Simulation summary

1. C$_2$SiV$_4$ (Cmcm, #63), Ge$_\text{Si}$, sublattice concentration 1/6: r2SCAN+D3(BJ) density of states within about 0.4 eV of the Fermi level 0.557 states/eV per atom
2. MnRh$_5$ (P4/mmm, #123): r²SCAN density of states within about 0.4 eV of the Fermi level 1.122 states/eV per atom, largest spin moment on one atom 3.370 μB
3. C$_2$SiV (P3m1, #156): r2SCAN+D3(BJ)-ATM density of states within about 0.4 eV of the Fermi level 0.354 states/eV per atom
4. Ru4Zn2GaGe (P4/mmm): r2SCAN+D3(BJ) density of states within about 0.4 eV of the Fermi level 0.970 states/eV per atom
5. HfMgZr (P2/m, #10), superlattice period 1 + 1: HSE density of states within about 0.4 eV of the Fermi level 0.452 states/eV per atom
6. Zr4RuRh (P4/mmm): AM05 density of states within about 0.4 eV of the Fermi level 0.920 states/eV per atom
7. Ta3Ga2B2 (Immm): r²SCAN density of states within about 0.4 eV of the Fermi level 0.334 states/eV per atom
8. ordered PtSSe$_{0.5}$Te$_{0.5}$ (P2$_1$/m, #11): rev-vdW-DF2 density of states within about 0.4 eV of the Fermi level 0.284 states/eV per atom
9. S$_4$V$_5$ (I4/m, #87), I$_\text{S}$, sublattice concentration 1/12: r²SCAN density of states within about 0.4 eV of the Fermi level 0.648 states/eV per atom
10. EuMg$_2$ (P6/mmm, #191): N12 density of states within about 0.4 eV of the Fermi level 1.432 states/eV per atom, spin polarisation near the Fermi level 50.73 %, largest spin moment on one atom 6.713 μB
11. Co$_9$HfZr$_2$ (R$\bar{3}$m, #166), (0001)-plane biaxial strain: +2%: GGA-PBEsol density of states within about 0.4 eV of the Fermi level 1.576 states/eV per atom, energy relative to the unstrained cell 13.46 meV/atom, mean in-plane stress, positive in tension 8.078 GPa
12. ordered LaZnAl$_{0.75}$In$_{0.25}$ (Pm, #6), uniaxial strain ∥ [100]: -2.25%, transverse dimensions constant: HISS density of states within about 0.4 eV of the Fermi level 0.402 states/eV per atom, energy relative to the unstrained cell 4.426 meV/atom, uniaxial stress, positive in tension -2.755 GPa